Calculated properties

DFT (r2SCAN) predicts that ZrRhGe [Pnma] has a resistivity rise at 300 K of 0.36 % per K, a resistivity at 77 K of 13 μΩ cm, a resistivity of 8nm wire along best of three axes at 300 K of 83 μΩ cm, a current weighted mean free path at 300 K of 2.2 nm, a Drude lifetime at 300 K of 6.5 fs and an electronic thermal conductivity by Wiedemann Franz at 300 K of 9.1 W/(m K). PBEsol + SOC gives titanium telluride (TiTe4) [P4/mcc, tetragonal] a resistivity rise at 300 K of 0.35 % per K, a resistivity at 77 K of 12 μΩ cm, a resistivity of 8nm wire along best of three axes at 300 K of 140 μΩ cm, a current weighted mean free path at 300 K of 11 nm, a Drude lifetime at 300 K of 23 fs and an electronic thermal conductivity by Wiedemann Franz at 300 K of 12 W/(m K). PBEsol + SOC predicts that L12 ZrPt3 [Pm-3m] has a resistivity rise at 300 K of 0.36 % per K, a resistivity at 77 K of 2.0 μΩ cm, a resistivity of 8nm wire along best of three axes at 300 K of 45 μΩ cm, a current weighted mean free path at 300 K of 92 nm, a Drude lifetime at 300 K of 89 fs and an electronic thermal conductivity by Wiedemann Franz at 300 K of 62 W/(m K). DFT (r2SCAN) gives TiS [P63/mmc] a resistivity rise at 300 K of 0.39 % per K, a resistivity at 77 K of 5.5 μΩ cm, a resistivity of 8nm wire along best of three axes at 300 K of 60 μΩ cm, a current weighted mean free path at 300 K of 3.6 nm, a Drude lifetime at 300 K of 8.5 fs and an electronic thermal conductivity by Wiedemann Franz at 300 K of 14 W/(m K). DFT (r2SCAN) gives HfSiSe [P4/nmm] a resistivity rise at 300 K of 0.39 % per K, a resistivity at 77 K of 1.9 μΩ cm, a resistivity of 8nm wire along best of three axes at 300 K of 36 μΩ cm, a current weighted mean free path at 300 K of 22 nm, a Drude lifetime at 300 K of 27 fs and an electronic thermal conductivity by Wiedemann Franz at 300 K of 50 W/(m K). DFT (r2SCAN) predicts that Y2PdCuGa4 [Amm2] has a resistivity rise at 300 K of 0.36 % per K, a resistivity at 77 K of 5.1 μΩ cm, a resistivity of 8nm wire along best of three axes at 300 K of 45 μΩ cm, a current weighted mean free path at 300 K of 10 nm, a Drude lifetime at 300 K of 15 fs and an electronic thermal conductivity by Wiedemann Franz at 300 K of 25 W/(m K). PBEsol + SOC predicts that intermetallic ScAu3 [Pmmn, orthorhombic] has a resistivity rise at 300 K of 0.35 % per K, a resistivity at 77 K of 3.5 μΩ cm, a resistivity of 8nm wire along best of three axes at 300 K of 29 μΩ cm, a current weighted mean free path at 300 K of 11 nm, a Drude lifetime at 300 K of 15 fs and an electronic thermal conductivity by Wiedemann Franz at 300 K of 41 W/(m K). DFT (r2SCAN) predicts that L12 Rh3Sc has a resistivity rise at 300 K of 0.36 % per K, a resistivity at 77 K of 2.1 μΩ cm, a resistivity of 8nm wire along best of three axes at 300 K of 25 μΩ cm, a current weighted mean free path at 300 K of 6.6 nm, a Drude lifetime at 300 K of 9.7 fs and an electronic thermal conductivity by Wiedemann Franz at 300 K of 52 W/(m K). DFT (r2SCAN) gives intermetallic Tm2Ni2Sn [P4/mbm, tetragonal] a resistivity rise at 300 K of 0.35 % per K, a resistivity at 77 K of 4.9 μΩ cm, a resistivity of 8nm wire along best of three axes at 300 K of 20 μΩ cm, a current weighted mean free path at 300 K of 6.0 nm, a Drude lifetime at 300 K of 10 fs and an electronic thermal conductivity by Wiedemann Franz at 300 K of 29 W/(m K). PBEsol + SOC gives VWMo [I4mm] a resistivity rise at 300 K of 0.39 % per K, a resistivity at 77 K of 0.42 μΩ cm, a resistivity of 8nm wire along best of three axes at 300 K of 15 μΩ cm, a current weighted mean free path at 300 K of 22 nm, a Drude lifetime at 300 K of 25 fs and an electronic thermal conductivity by Wiedemann Franz at 300 K of 180 W/(m K).